DFT (r2SCAN) gives Ca6SiO8 (space group Fm-3m, cubic) a total spin moment of 0.00 μB/formula unit.